Within r2SCAN meta-GGA, La6CoGa2 in P-62m is found to have a real part of the dielectric function at 633 nm of -9.2 and an imaginary dielectric function ε<sub>2</sub>(633 nm) of 26. Within r2SCAN meta-GGA, Nb<sub>6</sub>Ta<sub>2</sub>Ti in C2/m is found to have a nearest-neighbour spacing d(Nb–Nb) of 2.77 Å, a minimum Ta–Nb interatomic distance of 2.84 Å and a minimum Ti–Nb interatomic distance of 2.85 Å. Within r2SCAN meta-GGA, AgSrGe<sub>2</sub>O<sub>6</sub> in C2/c is found to have an E_above_hull of 94 meV per atom, an energy of cohesion of 4.69 eV atom⁻¹ and a crystal density of 4.75 g cm⁻³. Within r2SCAN+rVV10, SnCF8 in Cm is found to have a computed minimum vertical gap between the valence and conduction bands of 4.05 eV. AgCuSb<sub>2</sub>S<sub>4</sub> in Pmn2<sub>1</sub> was studied in DFT (PBEsol), where its volume equals 21 Å3/atom. melt-quenched amorphous (ZnO)<sub>0.71</sub>(In<sub>2</sub>O<sub>3</sub>)<sub>0.155</sub>(Ga<sub>2</sub>O<sub>3</sub>)<sub>0.135</sub> was studied in r2SCAN+rVV10 (remark: a learned potential made the glass), where its ε<sub>∞</sub> equals 4.14 and its static dielectric constant (electronic + ionic) equals 13.0. Within r2SCAN meta-GGA, Y<sub>4</sub>GeSe<sub>2</sub>S in P2/m is found to have a G of 52.0 GPa, a Young modulus of 128 GPa, a Poisson's ratio (μ) of 0.23, a crystal density of 5.40 g cm⁻³, a bulk modulus of 80.2 GPa and an A<sub>U</sub> of 0.80. Cs<sub>7</sub>O<sub>2</sub>Br<sub>3</sub> in I4/mmm was studied in r2SCAN+rVV10, where its mean Bader charge on cesium atoms equals 0.79 e, its mean Bader charge on oxygen atoms equals -1.48 e and its mean Bader charge on bromine atoms equals -0.84 e. Dy<sub>4</sub>O<sub>4</sub>Se<sub>3</sub> in Amm2 was studied in r2SCAN meta-GGA (remark: 4f levels left out), where its E_above_hull equals 1 meV per atom and its crystal density equals 8.03 g cm⁻³. W4MoC4 in I4/m (on the lattice of Ta4MoC4) was studied in DFT (PBEsol), where its wavenumber of the lowest-lying optical phonon at the Brillouin zone centre (negative if imaginary) equals 59.89 cm⁻¹. In<sub>2</sub>CdCs<sub>4</sub>Cl<sub>12</sub> in R-3m was studied in DFT (PBEsol), where its formation energy equals -1.6 eV atom⁻¹. Hole transport in rubidium cadmium bromide in Pnma was studied in r2SCAN + spin-orbit coupling, where its peak relaxation-time-normalized power factor at 300 K equals 11 ×10¹⁰ W/(m K² s), its peak relaxation-time-normalized power factor at 600 K equals 17 ×10¹⁰ W/(m K² s) and its peak relaxation-time-normalized power factor at 900 K equals 18 ×10¹⁰ W/(m K² s). Y4Rh3Ga in Pmm2 was studied in r2SCAN meta-GGA, where its Ga 4p orbital occupancy per atom equals 2.3 and its centroid of the occupied Ga 4p PDOS (E<sub>F</sub> = 0) equals -2.13 eV. Within r2SCAN+rVV10 shifted to the HSE06 gap, Ga<sub>3</sub>Ag<sub>3</sub>SiSe<sub>8</sub> in P-4 is found to have a refractive index in the long-wavelength limit of 2.61, a high-frequency dielectric constant of 6.82, a n at 589 nm of 2.91, an optical birefringence (λ → ∞) of 0.063, a birefringence at a wavelength of 589 nm of 0.001 and a direct absorption edge (α = 1 μm⁻¹) of 2.23 eV. Li<sub>6</sub>GeBr<sub>8</sub> in Fm-3m was studied in r2SCAN meta-GGA, where its E_above_hull equals 18 meV per atom, its energy of cohesion equals 3.09 eV atom⁻¹ and its crystal density equals 3.69 g cm⁻³. Within HISS+SOC, the (001) surface of ThCl4 in I41/a (12.8 Å film) is found to have a computed minimum direct band gap of 6.220 eV. Hf<sub>2</sub>GeP in P6<sub>3</sub>/mmc was studied in r2SCAN meta-GGA, where its R(450 nm) equals 50 %, its R(550 nm) equals 53 %, its R(633 nm) equals 48 % and its R(650 nm) equals 47 %. Gd2Mo3O12 in C2/c was studied in r2SCAN meta-GGA, where its single-axis rms displacement u<sub>rms</sub> (Gd, 0 K) equals 0.032 Å, its single-axis rms displacement u<sub>rms</sub> (Mo, 0 K) equals 0.036 Å and its single-axis rms displacement u<sub>rms</sub> (O, 0 K) equals 0.061 Å. Within r2SCAN+rVV10, BaMgSnS4 in Fdd2 is found to have a Ba 5p orbital occupancy per atom of 6.0, a centre of gravity of the occupied Ba 5p states with respect to the top of the valence band of -11.38 eV, a Sn 5s orbital occupancy per atom of 1.2, a centre of gravity of the occupied Sn 5s states with respect to the top of the valence band of -7.74 eV, a Sn 5p orbital occupancy per atom of 2.0 and a S 3p orbital occupancy per atom of 5.0. Within r2SCAN-L, Cu7Tl in Fm-3m is found to have a volume of 13 Å3/atom. PtNiLa<sub>2</sub>P<sub>2</sub> in P-6m2 was studied in r2SCAN meta-GGA, where its G equals 49.2 GPa, its Young modulus equals 130 GPa, its Poisson's ratio (μ) equals 0.32, its crystal density equals 8.10 g cm⁻³, its bulk modulus equals 117 GPa and its A<sub>U</sub> equals 0.07. V<sub>2</sub>Mg<sub>2</sub>SrO<sub>8</sub> in R3m was studied in PBEsol+U, where its electron effective mass m* equals 3.01 mₑ. Within HSE06 hybrid DFT, YBaKB<sub>6</sub>O<sub>12</sub> in R3 is found to have a computed VBM–CBM gap of 7.0 eV. Zn<sub>4</sub>SnSe<sub>5</sub> in Imm2 (biaxial ε<sub>∥</sub> = +0.5%, (001) plane) was studied in PET-OMat-S (machine-learned potential), where its ΔE vs. the undeformed cell equals 0.195 meV per atom and its average in-plane stress (tensile positive) equals 0.242 GPa. Within r2SCAN+rVV10, YLaPSe in R3m is found to have a plasma energy ħω_p of 4.28 eV, a r.m.s. Fermi speed of 7.03 ×10⁵ m/s, a ρλ of 19.5 ×10⁻¹⁶ Ω m², a lowest plasma frequency ω<sub>p</sub> of 3.90 eV, an ω<sub>p</sub>,max of 4.45 eV and a product of bulk resistivity and mean free path (ρ<sub>0λ</sub>) along the optimal axis of 18.2 ×10⁻¹⁶ Ω m². Within r2SCAN+U, CrVAsO6 in P42nm (at 300 K) is found to have a cubic force at classical thermal amplitudes (% of harmonic) of 12, a percentage share of four-phonon interactions in the scattering of heat-conducting phonons of 3 and a percentage contribution of tunneling to thermal conductivity of 2. Barium incorporated on the hafnium sublattice (BaHf) in baddeleyite-type hafnium oxide was studied in HSE06 hybrid DFT (remark: the host may rearrange around Ba_Hf(+1); a lower state of Ba_Hf(+1) may be missing), where its total spin moment for q = +1 equals 1 Bohr magnetons. Ga3Al2N4As in Cm was studied in SevenNet-l3i5 (machine-learned potential), where its bulk elastic modulus equals 125 GPa. Within r2SCAN meta-GGA, V8Ge2C3N3 in P-3m1 is found to have a zz component of the Ge electric-field-gradient tensor in its principal axis system of -19.9 ×10²¹ V/m², an electric field gradient asymmetry η at the germanium nucleus of 0.08, a Ge quadrupolar coupling constant C<sub>Q</sub> (absolute value) of 94.2 MHz and a max. NQR freq. (Ge) of 15.7 MHz. Ga<sub>2</sub>Zn<sub>4</sub>Ba in Cmmm was studied in r2SCAN meta-GGA, where its spectral position of the reflectivity minimum equals 720 nm and its dip reflectivity R<sub>dip</sub> equals 59 %. Within r2SCAN+U, FeNaP<sub>2</sub>O<sub>7</sub>-II is found to have a largest sphere-integrated spin magnetisation of 4.05 Bohr magnetons, a splitting between spin-up and spin-down bands averaged over the top 1 eV of filled states of 0.019 eV, a splitting between spin-up and spin-down bands averaged over the bottom 1 eV of empty states of 0.002 eV and an energy change from the most favourable altermagnetic order to the most favourable competing order of 0.3 meV per magnetic atom. Na2SnGeTe4 in Fmm2 was studied in DFT (PBEsol), where its wavenumber of the lowest-lying optical phonon at the Brillouin zone centre (negative if imaginary) equals 14.33 cm⁻¹.